DFT results

CuMgO2 (I4_1/amd); r2SCAN+U; E above hull 31 meV/atom; density 5.15 g/cm3
Cd3Be2STe4 (Cm); PBEsol; atomic volume 26.8 Å³/atom
Ba4SnS5 (I4); r2SCAN+rVV10; compression modulus 44 GPa
Dy2Cu12Ga5 (R-3m); r²SCAN; R(450 nm) 51 %; R(550 nm) 57 %; R(633 nm) 67 %; R(650 nm) 69 %